Simulation summary

Q: What does r²SCAN+rVV10 give for Ta2SiCS4 (P-3m1)?
A: The enthalpy of formation is -0.9 eV atom⁻¹.